First-principles data

According to r²SCAN with HSE06 band edges, Ni incorporated on the Sc sublattice in Y3ScO6 in Cmc21 (defect formation energy minimized over growth conditions) has a defect formation energy of the 0 charge state for EF at the valence band edge of 0.63 eV, a defect formation energy of the -1 charge state for EF at the valence band edge of 2.74 eV and a defect formation energy of the -2 charge state for EF at the valence band edge of 6.09 eV.
At the r²SCAN with HSE06 band edges level, As incorporated on the Ge sublattice in half-Heusler TiPtGe (defect formation energy minimized over growth conditions) (remark: further charges may be stable) shows a defect formation energy of the +1 charge state for EF at the valence band edge of -0.68 eV and a defect formation energy of the 0 charge state for EF at the valence band edge of 0.93 eV.
According to r²SCAN with HSE06 band edges, P vacancy in MgGeP2 in I-42d (in the growth that favours it most) (remark: further charges may be stable) has a defect formation energy of the -3 charge state for EF at the valence band edge of 8.52 eV.
At the r²SCAN with HSE06 band edges level, vanadium incorporated on the Cu sublattice in Tb3Cu3Sb4 in I-43d (defect formation energy minimized over growth conditions) (remark: further charges may be stable) shows a defect formation energy of the 0 charge state for EF at the valence band edge of 2.28 eV, a defect formation energy of the -1 charge state for EF at the valence band edge of 2.48 eV and a defect formation energy of the -2 charge state for EF at the valence band edge of 3.60 eV.
According to r²SCAN with HSE06 band edges, a H interstitial defect in ordered ZnSe0.25S0.75 in R3m (defect formation energy minimized over growth conditions) has a defect formation energy of the +1 charge state for EF at the valence band edge of 0.82 eV and a defect formation energy of the -1 charge state for EF at the valence band edge of 4.17 eV.
According to r²SCAN with HSE06 band edges, Sn vacancy in Cu6Zn3Sn3Se4S8 in Cm (site 2a at 0.33 0 0.17, in the growth that favours it most) has a defect formation energy of the +2 charge state for EF at the valence band edge of 3.19 eV, a defect formation energy of the 0 charge state for EF at the valence band edge of 3.48 eV, a defect formation energy of the -3 charge state for EF at the valence band edge of 5.48 eV and a defect formation energy of the -4 charge state for EF at the valence band edge of 7.03 eV.
According to r²SCAN+rVV10 with HSE06 band edges, Sb incorporated on the Sn sublattice in SnB2O3F2 in P31m (defect formation energy minimized over growth conditions) (remark: further charges may be stable) has a defect formation energy of the +1 charge state for EF at the valence band edge of -1.81 eV, a defect formation energy of the 0 charge state for EF at the valence band edge of 1.69 eV, a defect formation energy of the -1 charge state for EF at the valence band edge of 6.02 eV, a defect formation energy of the -2 charge state for EF at the valence band edge of 10.31 eV and a defect formation energy of the -3 charge state for EF at the valence band edge of 14.60 eV.
According to r²SCAN+rVV10 with HSE06 band edges, a S-on-Mo antisite defect in molybdenite (MoS2) in P63/mmc (defect formation energy minimized over growth conditions) has a defect formation energy of the +1 charge state for EF at the valence band edge of 3.81 eV, a defect formation energy of the 0 charge state for EF at the valence band edge of 3.46 eV, a defect formation energy of the -1 charge state for EF at the valence band edge of 4.25 eV and a defect formation energy of the -2 charge state for EF at the valence band edge of 5.66 eV.
According to r²SCAN with HSE06 band edges, P incorporated on the Se sublattice in BiRuSe in P21/c (defect formation energy minimized over growth conditions) has a defect formation energy of the +1 charge state for EF at the valence band edge of 0.55 eV and a defect formation energy of the -1 charge state for EF at the valence band edge of 1.19 eV.
At the r²SCAN with HSE06 band edges level, a H interstitial defect in SrB2S4 in P21/c (defect formation energy minimized over growth conditions) shows a defect formation energy of the +1 charge state for EF at the valence band edge of -0.21 eV and a defect formation energy of the -1 charge state for EF at the valence band edge of 2.69 eV.
According to r²SCAN with HSE06 band edges, Li incorporated on the Sr sublattice in SrSnTeO6 in P312 (defect formation energy minimized over growth conditions) (remark: further charges may be stable) has a defect formation energy of the +1 charge state for EF at the valence band edge of 2.98 eV, a defect formation energy of the 0 charge state for EF at the valence band edge of 2.89 eV and a defect formation energy of the -1 charge state for EF at the valence band edge of 4.32 eV.
According to r²SCAN with HSE06 band edges, C incorporated on the As sublattice in IrSbAs in P21/c (defect formation energy minimized over growth conditions) (remark: further charges may be stable) has a defect formation energy of the +1 charge state for EF at the valence band edge of 2.99 eV, a defect formation energy of the 0 charge state for EF at the valence band edge of 3.48 eV and a defect formation energy of the -1 charge state for EF at the valence band edge of 3.88 eV.
At the r²SCAN with HSE06 band edges level, Sc on Bi's site in BiScO3 in C2/c (in the growth that favours it most) (remark: further charges may be stable) shows a defect formation energy of the 0 charge state for EF at the valence band edge of 1.25 eV, a defect formation energy of the -1 charge state for EF at the valence band edge of 4.95 eV and a defect formation energy of the -2 charge state for EF at the valence band edge of 8.31 eV.
At the r²SCAN with HSE06 band edges level, interstitial Y in Y2(CO3)3 in I213 (defect formation energy minimized over growth conditions) (remark: further charges may be stable) shows a defect formation energy of the +3 charge state for EF at the valence band edge of -7.32 eV, a defect formation energy of the +2 charge state for EF at the valence band edge of -2.73 eV, a defect formation energy of the +1 charge state for EF at the valence band edge of 1.46 eV, a defect formation energy of the 0 charge state for EF at the valence band edge of 7.10 eV, a defect formation energy of the -1 charge state for EF at the valence band edge of 12.84 eV and a defect formation energy of the -2 charge state for EF at the valence band edge of 19.54 eV.
According to r²SCAN with HSE06 band edges, a vacancy on the O sublattice in Nd(IO3)3 in P21/c (position 4e, fractional coordinates 0.33, 0.59, 0.88, with the crystal's decomposition phases as atomic reservoirs) (remark: further charges may be stable) has a defect formation energy of the +2 charge state for EF at the valence band edge of -2.00 eV, a defect formation energy of the +1 charge state for EF at the valence band edge of -0.23 eV and a defect formation energy of the 0 charge state for EF at the valence band edge of 1.57 eV.
At the r²SCAN with HSE06 band edges level, F incorporated on the S sublattice in Cu2MgSiSe3S in Cm (defect formation energy minimized over growth conditions) shows a defect formation energy of the +1 charge state for EF at the valence band edge of 1.11 eV and a defect formation energy of the -1 charge state for EF at the valence band edge of 3.72 eV.
At the r²SCAN with HSE06 band edges level, a H interstitial defect in ZnTi(BO3)2 in P21/c (defect formation energy minimized over growth conditions) (remark: further charges may be stable) shows a defect formation energy of the +1 charge state for EF at the valence band edge of -2.19 eV, a defect formation energy of the 0 charge state for EF at the valence band edge of 1.07 eV and a defect formation energy of the -1 charge state for EF at the valence band edge of 5.62 eV.
According to r²SCAN+rVV10 with HSE06 band edges, interstitial Hf in HfSnS3 in Pnma (in the growth that favours it most) (remark: further charges may be stable) has a defect formation energy of the +4 charge state for EF at the valence band edge of -1.25 eV, a defect formation energy of the +3 charge state for EF at the valence band edge of -0.42 eV, a defect formation energy of the +2 charge state for EF at the valence band edge of 0.65 eV and a defect formation energy of the +1 charge state for EF at the valence band edge of 2.03 eV.
At the r²SCAN with HSE06 band edges level, a H interstitial defect in ilmenite-type ZnSnO3 in R-3 (defect formation energy minimized over growth conditions) shows a defect formation energy of the +1 charge state for EF at the valence band edge of -2.02 eV and a defect formation energy of the 0 charge state for EF at the valence band edge of 1.31 eV.
According to r²SCAN with HSE06 band edges, Sb incorporated on the Ge sublattice in MgGeN2 in I-42d (assuming phase equilibrium with the bulk decomposition products) has a defect formation energy of the +1 charge state for EF at the valence band edge of -0.03 eV.
According to r²SCAN with HSE06 band edges, a vacancy on the Sr sublattice in Sr2(CN2)Cl2 in C2/m (defect formation energy minimized over growth conditions) has a defect formation energy of the +2 charge state for EF at the valence band edge of 5.70 eV, a defect formation energy of the 0 charge state for EF at the valence band edge of 5.98 eV, a defect formation energy of the -1 charge state for EF at the valence band edge of 7.04 eV and a defect formation energy of the -2 charge state for EF at the valence band edge of 9.18 eV.
According to r²SCAN with HSE06 band edges, N on O's site in Zr3GeO8 in I-42m (site 8i at 0.21 0.21 0.41, in the growth that favours it most) (remark: further charges may be stable) has a defect formation energy of the +3 charge state for EF at the valence band edge of -1.58 eV, a defect formation energy of the +1 charge state for EF at the valence band edge of 1.19 eV, a defect formation energy of the 0 charge state for EF at the valence band edge of 3.26 eV and a defect formation energy of the -1 charge state for EF at the valence band edge of 5.04 eV.
At the r²SCAN with HSE06 band edges level, a vacancy on the Si sublattice in Cu2BeSiS4 in I-42m (defect formation energy minimized over growth conditions) (remark: further charges may be stable) shows a defect formation energy of the +2 charge state for EF at the valence band edge of 4.18 eV, a defect formation energy of the 0 charge state for EF at the valence band edge of 3.62 eV, a defect formation energy of the -1 charge state for EF at the valence band edge of 4.52 eV, a defect formation energy of the -2 charge state for EF at the valence band edge of 5.91 eV, a defect formation energy of the -3 charge state for EF at the valence band edge of 7.78 eV and a defect formation energy of the -4 charge state for EF at the valence band edge of 10.23 eV.
At the r²SCAN with HSE06 band edges level, Cr incorporated on the Mg sublattice in YMgInS4 in Imma (defect formation energy minimized over growth conditions) (remark: further charges may be stable) shows a defect formation energy of the +1 charge state for EF at the valence band edge of -1.48 eV.